Calculations on MgWCo4Ga2 [P4/mmm, no. 123] with vdW-DF-cx (remark: another spin order may be lower) yield a net moment per formula unit of 2.17 μB.
With r²SCAN+rVV10, we obtain for In2Te2ICl [Pm, no. 6] a net moment per formula unit of 0.00 μB.
With r²SCAN+rVV10, we obtain for Sc3MgO [Pm-3m, no. 221] a net moment per formula unit of 0.00 μB.
Calculations on Gd2AsN [P4/mmm, no. 123] with PBEsol (remark: another spin order may be lower) yield a net moment per formula unit of 13.97 μB.
Calculations on bismuth diselenide [P-3m1, no. 164] with r²SCAN+rVV10 yield a net moment per formula unit of 0.00 μB.
Calculations on NaHgBr3 [Pnma, no. 62] with r²SCAN+rVV10 yield a net moment per formula unit of 0.00 μB.
With r²SCAN, we obtain for TaReS4 [P-6m2, no. 187] a net moment per formula unit of 0.45 μB.
With r²SCAN, we obtain for Pd2TlIn2 [P-3m1] a net moment per formula unit of 0.00 μB.
Calculations on YFeCo3B [P6/mmm, no. 191] with r²SCAN yield a net moment per formula unit of 0.00 μB.
Calculations on Ca4Mg12ZrAl12 [I-43m, no. 217] with r²SCAN yield a net moment per formula unit of 0.00 μB.
With r²SCAN, we obtain for LaFe3B4O12 [C2, no. 5] (remark: another spin order may be lower) a net moment per formula unit of 5.0 μB.
With r²SCAN, we obtain for Li2TiCu [P4/nmm] a net moment per formula unit of 0.00 μB.
With r²SCAN, we obtain for Sn3Ge3N8 [R-3m, no. 166] a net moment per formula unit of 0.00 μB.
Calculations on L12 trinickel aluminide with LAK yield a net moment per formula unit of 1.09 μB.
With r²SCAN+rVV10, we obtain for CrZrCN [R3m] (remark: not the ground state) a net moment per formula unit of 2.73 μB.
With r²SCAN+U, we obtain for Sr4MnO5 [I4/m, no. 87] a net moment per formula unit of 0.00 μB.